formula	space group	system	experiment	theory	remark	result
BaCa2Si3O9	P-1	-	-	r2SCAN	-	band gap pressure coefficient 61.6 meV/GPa; calculated band-gap deformation potential dE_g/d ln V -5.28 eV; calculated logarithmic volume derivative of the minimum direct bandgap -5.22 eV; inverse volume compressibility 85.7 GPa
Ir2Pt2Ni3Al7	P4/mmm	-	-	MACE-MPA-0 (machine-learned potential)	-	lowest zone-centre optic mode frequency (negative when imaginary) 40.62 cm-1
NiAu2Zn4	I4/mmm	-	-	r2SCAN	-	⟨ε2^inter⟩ (800–2500 nm) 23
Pnnm RuAs2(101) on F-43m ErNiSb(100)	-	-	-	r²SCAN+rVV10	-	separation work 2.38 J/m^2; shortest interatomic distance across the interface 2.37 Å; dipole-induced potential shift at the interface 1.24 eV
Zn2BiI	P4/mmm	-	-	HSE06	doubtful: it includes the strain energy of another functional's geometry	E_f -0.01 eV per atom
Hf8C3N4	C2/m	-	-	r2SCAN	-	ε″ (interband, 3 eV) 7.5; ε″ (interband, 5 eV) 6.3
PdSiS	Pca2_1	-	-	HSE06 with spin-orbit coupling	-	calculated bandgap energy 0.88 eV
Sc4Ni3Ru	P4/mmm	-	-	r2SCAN	-	nearest-neighbour bond length d(Sc–Ni) 2.72 Å; nearest-neighbour bond length d(Sc–Ru) 2.73 Å
V2O5	C2/m	interstitial Li	-	r²SCAN+rVV10 with HSE06 band edges	further charges may be stable	charge-state transition level (0/+1) referenced to the VBM 2.67 eV; charge-state transition level (0/+1) under the CBM 0.47 eV
Th3PaSe4	I4/mmm	-	-	r²SCAN+rVV10	-	avg. Bader vol. (Th) 23.6 Å³; avg. Bader vol. (Pa) 23.4 Å³; avg. Bader vol. (Se) 27.1 Å³
LaAu3Ga2	C2/m	-	-	r2SCAN	-	La 5d contribution to N(EF) in states per eV per La atom 0.75; La 4f contribution to N(EF) in states per eV per La atom 0.10; Au 5d contribution to N(EF) in states per eV per Au atom 0.10; Ga 4s contribution to N(EF) in states per eV per Ga atom 0.051; Ga 4p contribution to N(EF) in states per eV per Ga atom 0.50
Ca3SnSe4	P4/mmm	biaxially strained by -0.8% in the (001) plane	-	HSE06	-	volume per atom 26.3 Å^3/atom
Sc6P2S	P2_1/c	-	-	r2SCAN	-	wavelength of the dip in reflectivity 460 nm; reflectance at the dip 33 %
magnesium selenite (MgSeO3)	Pnma	-	-	r2SCAN	-	frequency of the strongest IR mode 660 cm-1; band strength A of the most intense IR absorption 588 km/mol; ΣI_IR 2964 km/mol; highest polar LO phonon frequency 823 cm-1
Ba2Fe6O11	Pnnm	-	-	r²SCAN+U	-	Bader partial charge averaged over Ba sites 1.64 e; Bader partial charge averaged over Fe sites 1.83 e; Bader partial charge averaged over O sites -1.29 e
BaSrCeO4	Pnma	-	-	r²SCANh	-	total magnetic moment per atom 0.00 μB/atom
Nb3SiB	Cmcm	-	-	r2SCAN	-	nearest-neighbour bond length d(Nb–B) 2.20 Å; nearest-neighbour bond length d(Nb–Si) 2.60 Å
MnFe2Ga3	Cmmm	-	-	r2SCAN	-	volume per atom 15.3 Å^3/atom
CaNbF6	C2/m	(100) surface plane, outermost layer F, subsurface CaNbF4, from the bulk band edges	-	HSE06	-	E_vac − E_CBM 3.45 eV
Mg2CdZnTe4	I-4	-	-	PET-OMAD-S (machine-learned potential)	-	volume per atom 32.2 Å^3/atom
BaLaIn2Sn2	P-3m1	-	-	r2SCAN	-	ε″ (interband, 0.5 eV) 3.8; ε″ (interband, 0.75 eV) 3.8; ε″ (interband, 1 eV) 12; ε″ (interband, 1.25 eV) 15; ε″ (interband, 1.5 eV) 17; ε″ (interband, 2 eV) 18
α-zirconium diiodide	P2_1/m	F_I, 2e site, x = 0.1, y = 0.25, z = 0.11, in the growth limit that most favours the defect	-	r²SCAN+rVV10 with HSE06 band edges	-	energy of defect formation with the Fermi level at the gap centre 0.88 eV
InCr(BO3)2	R-3	-	-	r²SCAN+U	-	distance to the convex hull 0.0 meV/atom; D_calc 4.94 g/cm3
ScPdGa3	Pm-3m	-	-	r2SCAN	metallic, and in good metals electrons carry most of the heat	ratio of bulk modulus to shear modulus 2.22; longitudinal acoustic velocity 4.93 km/s; transverse sound velocity 2.62 km/s; mean sound velocity vm 2.92 km/s; θ_Debye 342 K; minimum lattice thermal conductivity κ_min 0.87 W/mK
NaBaZrNbO6	F-43m	neutral Na interstitial, 30-atom cell, from the pure elements	-	PBEsol	-	defect formation enthalpy ΔHf 1.04 eV
Rh2CrAl	Fm-3m	-	-	r²SCAN + SOC	-	magnetocrystalline energy -0.32 meV per magnetic atom
Pd2Cu2Sn	C2/m	(110) surface plane, 10.1 Å thin film	-	mBEEF	doubtful: it includes the strain energy of another functional's geometry	surface energy σ 1.30 J/m^2
WTeO6	P6/mmm	-1.2% biaxial strain in the (11-20) plane	-	PBEsol	-	volume per atom 14.5 Å^3/atom
α-cesium chloride	-	-	density = 3.97 g/cm³ (cubic)	r2SCAN	-	D_calc 3.91 g/cm3
Cs2PdI2Br4	I4/mmm	(101) surface plane, outermost layer Cs, subsurface 2 Br, from the bulk band edges	-	HSE06	-	E_vac − E_CBM 4.55 eV
TaMoCo3Al3	Pmm2	-	-	AM05	-	calculated bandgap energy 0.00 eV
W3Ni2N	P4_132	-	-	r2SCAN	-	volume per atom 12.1 Å^3/atom